DFT results

Np2AcRb2O7 [P2_1]
functional: r²SCAN+U
total magnetic moment per atom: 0.00 μB/atom

Ba6SSe3Te2 [C2/m]
functional: DFT-PBEsol
transverse wave speed cT in a polycrystalline solid: 2.042 km/s
elastic-constant Debye temperature TD: 203.3 K

Al2CoLa8 [C2/m]
functional: DFT-r2SCAN
stiffness matrix element C46: 3.0 GPa

Sn4RuNi3La2 [P-4m2]
functional: DFT-r2SCAN
shear elastic modulus: 42.6 GPa
elastic modulus: 113 GPa
Poisson's ratio (μ): 0.32
density ρ: 8.29 g/cm^3
bulk modulus B: 107 GPa
A^U: 0.38

ZnNb4Ta [P4/mmm]
functional: DFT-r2SCAN
remark: metallic, and in good metals electrons carry most of the heat
bulk/shear modulus ratio: 3.61
compressional wave velocity: 4.89 km/s
transverse speed of sound: 2.20 km/s
average acoustic velocity: 2.48 km/s
θ_Debye: 285 K
minimal lattice thermal conductivity (k_min): 0.77 W/m·K

InCu4Y5 [P4/mmm]
functional: DFT-r2SCAN
real part ε1 of the complex permittivity for 633 nm light: -1.1
optical dielectric constant (imaginary part, 633 nm): 11

C8H4MnO4 [P2/c]
functional: r²SCAN+rVV10 and HSE06
vibrational frequency with the highest IR intensity: 1541 1/cm
integrated intensity of the strongest infrared absorption band: 2453 km/mol
sum of IR intensities: 5619 km/mol
highest polar LO phonon frequency: 3202 1/cm

Pt4V3Ta [I4/mmm]
functional: DFT-r2SCAN
density ρ: 15.87 g/cm^3
average nearest-neighbor distance: 2.713 Å
lattice parameter a: 5.426 Å
cell length c: 7.918 Å
mean bond length at the V site for 12-fold coordination: 2.742 Å
mean bond length at the Ta site for 12-fold coordination: 2.742 Å

Sr16Ge7VO32 [P1]
functional: r²SCANh
enthalpy of formation: -2.79 eV per atom

AuSbTe [C2/c]
functional: HSE06 with spin–orbit coupling
Seebeck coefficient α (undoped, direction of maximum σ, T = 300 K): -116 uV/K
Seebeck coefficient α (undoped, direction of maximum σ, T = 600 K): -131 uV/K
Seebeck coefficient α (undoped, direction of maximum σ, T = 900 K): -124 uV/K
undoped Seebeck coefficient along the second-best conducting direction at 300 K: 208 uV/K
undoped Seebeck coefficient along the second-best conducting direction at 600 K: 76 uV/K
undoped Seebeck coefficient along the second-best conducting direction at 900 K: 26 uV/K

NbTiHf [P-3m1]
functional: DFT-r2SCAN
shortest Ti–Nb distance: 2.75 Å
first-neighbor distance r(Hf–Hf): 2.97 Å

CsYbI3 [Pnma]
functional: r²SCAN+rVV10
Vzz(Cs): 2.46 ×10²¹ V/m²
(Vxx − Vyy)/Vzz at the Cs site: 0.27
magnitude of CQ(Cs): 0.204 MHz
Cs NQR frequency ν_NQR (highest line): 0.043 MHz
Vzz(Yb): -1.21 ×10²¹ V/m²
(Vxx − Vyy)/Vzz at the Yb site: 0.66

amorphous Si58Al35Ca7 oxynitride with 14% N
functional: r²SCAN with HSE06's shift
remark: a learned potential made the glass
calculated Tauc gap: 6.189 eV
refractive index (633 nm): 1.607

Pd4ScY3 [Pmmm]
functional: DFT-r2SCAN
shear elastic modulus: 35.4 GPa
elastic modulus: 95.1 GPa
Poisson's ratio (μ): 0.34
density ρ: 7.45 g/cm^3
bulk modulus B: 101 GPa
A^U: 0.07

PdZnLa2O6 [P2_1/c]
functional: DFT-r2SCAN
La a-axis RMS displacement at 298 K: 0.077 Å
root mean square displacement (RMSD) of La along the crystallographic b axis at 298 K: 0.077 Å
rms displacement of La along c at 298 K: 0.077 Å
Zn a-axis RMS displacement at 298 K: 0.075 Å
root mean square displacement (RMSD) of Zn along the crystallographic b axis at 298 K: 0.074 Å
rms displacement of Zn along c at 298 K: 0.077 Å

Zn3Nb3N [Fd-3m]
functional: DFT-r2SCAN
density of states at the Fermi energy: 0.58 per eV per atom